Within optB88-vdW, La4PAsSb2 (space group P2/m) is found to have a density of states N(E) averaged over approximately E_F ± 0.2 eV of 0.115 states/eV per atom. Within r2SCAN+D3(BJ), trigonal TiTaW(11-20) surface (space group P3m1, trigonal) (thickness t = 11.3 Å) is found to have a density of states N(E) averaged over approximately E_F ± 0.2 eV of 1.081 states/eV per atom.